DFT results

With r²SCAN+rVV10 with HSE06 band edges, we obtain for monolayer ZrS2 on Au(111) (remark: this method failed a lab check: a barrier's change between two contacts, against spectra) an n-type Schottky barrier height of 0.324 eV and a p-type Schottky barrier height of 1.66 eV.